## C16H6O10Ti2 (I4122)
r2SCAN+rVV10 results
principal EFG component Vzz at the Ti site: -6.25 ×10²¹ V/m²
asymmetry parameter of the electric field gradient at Ti: 0.20
Ti quadrupolar coupling constant CQ (absolute value): 37.3 MHz
highest ν_NQR(Ti): 7.97 MHz

## CaRhZnGe2 (I-4m2)
DFT (r2SCAN) results
principal EFG component Vzz at the Zn site: 0.87 ×10²¹ V/m²
asymmetry parameter of the electric field gradient at Zn: 0.00
Zn quadrupolar coupling constant CQ (absolute value): 2.55 MHz
highest ν_NQR(Zn): 0.766 MHz
principal EFG component Vzz at the Ge site: 5.14 ×10²¹ V/m²
asymmetry parameter of the electric field gradient at Ge: 0.92

## Ca3Cu8Ga (#160)
DFT (r2SCAN) results
principal EFG component Vzz at the Ga site: -0.28 ×10²¹ V/m²
asymmetry parameter of the electric field gradient at Ga: 0.00
Ga quadrupolar coupling constant CQ (absolute value): 1.15 MHz
highest ν_NQR(Ga): 0.575 MHz

## Ba3Pd4Cu4 (I-43m)
DFT (r2SCAN) results
principal EFG component Vzz at the Ba site: -12.1 ×10²¹ V/m²
asymmetry parameter of the electric field gradient at Ba: 0.00
Ba quadrupolar coupling constant CQ (absolute value): 68.9 MHz
highest ν_NQR(Ba): 34.5 MHz
principal EFG component Vzz at the Pd site: -10.7 ×10²¹ V/m²
asymmetry parameter of the electric field gradient at Pd: 0.00

## Pd6ZnSb2 (#189)
DFT (r2SCAN) results
principal EFG component Vzz at the Zn site: 0.17 ×10²¹ V/m²
asymmetry parameter of the electric field gradient at Zn: 0.00
Zn quadrupolar coupling constant CQ (absolute value): 0.500 MHz
highest ν_NQR(Zn): 0.150 MHz
principal EFG component Vzz at the Sb site: 14.8 ×10²¹ V/m²
asymmetry parameter of the electric field gradient at Sb: 0.00

## La2RhGe2 (#12)
DFT (r2SCAN) results
principal EFG component Vzz at the Rh site: 14.2 ×10²¹ V/m²
asymmetry parameter of the electric field gradient at Rh: 0.28

## Ag2MgAlSe4 (#82)
r2SCAN+rVV10 results
principal EFG component Vzz at the Mg site: -0.16 ×10²¹ V/m²
asymmetry parameter of the electric field gradient at Mg: 0.00
Mg quadrupolar coupling constant CQ (absolute value): 0.762 MHz
highest ν_NQR(Mg): 0.229 MHz
principal EFG component Vzz at the Al site: 0.19 ×10²¹ V/m²
asymmetry parameter of the electric field gradient at Al: 0.00

## CaAu6Ge2 (#123)
DFT (r2SCAN) results
principal EFG component Vzz at the Ca site: -0.84 ×10²¹ V/m²
asymmetry parameter of the electric field gradient at Ca: 0.00
Ca quadrupolar coupling constant CQ (absolute value): 0.833 MHz
highest ν_NQR(Ca): 0.179 MHz
principal EFG component Vzz at the Ge site: 4.34 ×10²¹ V/m²
asymmetry parameter of the electric field gradient at Ge: 0.00

## CH4O2N2 (#19)
r2SCAN+rVV10 results
principal EFG component Vzz at the C site: 2.99 ×10²¹ V/m²
asymmetry parameter of the electric field gradient at C: 0.29

## RbCeMnSe3 (#63)
r2SCAN+rVV10 results
principal EFG component Vzz at the Rb site: -0.41 ×10²¹ V/m²
asymmetry parameter of the electric field gradient at Rb: 0.53
Rb quadrupolar coupling constant CQ (absolute value): 1.32 MHz
highest ν_NQR(Rb): 0.691 MHz
principal EFG component Vzz at the Mn site: -3.43 ×10²¹ V/m²
asymmetry parameter of the electric field gradient at Mn: 0.22

## Ca2AgZn3 (#69)
DFT (r2SCAN) results
principal EFG component Vzz at the Ag site: 8.80 ×10²¹ V/m²
asymmetry parameter of the electric field gradient at Ag: 0.08

## La7CoCl12 (#148)
r2SCAN+rVV10 results
principal EFG component Vzz at the Co site: 0.37 ×10²¹ V/m²
asymmetry parameter of the electric field gradient at Co: 0.00
Co quadrupolar coupling constant CQ (absolute value): 3.73 MHz
highest ν_NQR(Co): 0.798 MHz

## Ho2Be2GeO7 (P-421m)
DFT (r2SCAN) results
principal EFG component Vzz at the Be site: -0.45 ×10²¹ V/m²
asymmetry parameter of the electric field gradient at Be: 0.68
Be quadrupolar coupling constant CQ (absolute value): 0.570 MHz
highest ν_NQR(Be): 0.306 MHz

## Np3Se4 (#220)
DFT (r2SCAN) results
principal EFG component Vzz at the Se site: 3.34 ×10²¹ V/m²
asymmetry parameter of the electric field gradient at Se: 0.36

## Na3CeMn2Se6 (#12)
DFT (r2SCAN) results
principal EFG component Vzz at the Mn site: 0.04 ×10²¹ V/m²
asymmetry parameter of the electric field gradient at Mn: 0.68
Mn quadrupolar coupling constant CQ (absolute value): 0.337 MHz
highest ν_NQR(Mn): 0.094 MHz

## Rb3Cu2ZnF9 (C2)
r2SCAN+U results
principal EFG component Vzz at the Cu site: -23.5 ×10²¹ V/m²
asymmetry parameter of the electric field gradient at Cu: 0.62
Cu quadrupolar coupling constant CQ (absolute value): 125 MHz
highest ν_NQR(Cu): 66.5 MHz
principal EFG component Vzz at the Zn site: -0.81 ×10²¹ V/m²
asymmetry parameter of the electric field gradient at Zn: 0.62

## BaAuVTe3 (#11)
r2SCAN+rVV10 results
principal EFG component Vzz at the Ba site: 3.01 ×10²¹ V/m²
asymmetry parameter of the electric field gradient at Ba: 0.71
Ba quadrupolar coupling constant CQ (absolute value): 17.2 MHz
highest ν_NQR(Ba): 9.28 MHz
principal EFG component Vzz at the V site: -3.81 ×10²¹ V/m²
asymmetry parameter of the electric field gradient at V: 0.44

## SnSbO4 (#65)
DFT (r2SCAN) results
principal EFG component Vzz at the Sn site: 6.69 ×10²¹ V/m²
asymmetry parameter of the electric field gradient at Sn: 0.64

## Y3Ni4Si4 (#71)
DFT (r2SCAN) results
principal EFG component Vzz at the Ni site: -3.48 ×10²¹ V/m²
asymmetry parameter of the electric field gradient at Ni: 0.36
Ni quadrupolar coupling constant CQ (absolute value): 13.6 MHz
highest ν_NQR(Ni): 6.97 MHz

## LaCrAsO (P4/nmm)
DFT (r2SCAN) results
principal EFG component Vzz at the O site: 0.86 ×10²¹ V/m²
asymmetry parameter of the electric field gradient at O: 0.00
O quadrupolar coupling constant CQ (absolute value): 0.535 MHz
highest ν_NQR(O): 0.160 MHz

## Ti2W3Si4 (P21/c)
DFT (r2SCAN) results
principal EFG component Vzz at the Ti site: 1.14 ×10²¹ V/m²
asymmetry parameter of the electric field gradient at Ti: 0.30
Ti quadrupolar coupling constant CQ (absolute value): 6.81 MHz
highest ν_NQR(Ti): 1.45 MHz

## Ca8Rh2Cu (Cm)
DFT (r2SCAN) results
principal EFG component Vzz at the Rh site: -5.58 ×10²¹ V/m²
asymmetry parameter of the electric field gradient at Rh: 0.18
principal EFG component Vzz at the Cu site: 2.03 ×10²¹ V/m²
asymmetry parameter of the electric field gradient at Cu: 0.65
Cu quadrupolar coupling constant CQ (absolute value): 10.8 MHz
highest ν_NQR(Cu): 5.76 MHz

## RbK2NaBr4 (#63)
r2SCAN+rVV10 results
principal EFG component Vzz at the Rb site: -1.70 ×10²¹ V/m²
asymmetry parameter of the electric field gradient at Rb: 0.14
Rb quadrupolar coupling constant CQ (absolute value): 5.50 MHz
highest ν_NQR(Rb): 2.76 MHz
principal EFG component Vzz at the K site: 0.78 ×10²¹ V/m²
asymmetry parameter of the electric field gradient at K: 0.23

## KNa3Cu2P2 (#6)
DFT (r2SCAN) results
principal EFG component Vzz at the K site: -1.62 ×10²¹ V/m²
asymmetry parameter of the electric field gradient at K: 0.20
K quadrupolar coupling constant CQ (absolute value): 2.36 MHz
highest ν_NQR(K): 1.19 MHz
principal EFG component Vzz at the Cu site: -9.89 ×10²¹ V/m²
asymmetry parameter of the electric field gradient at Cu: 0.19